revTPSS run on cubic intermetallic PtPdAl2 (Fm-3m, #225) finished: volume = 14.2 Å³/atom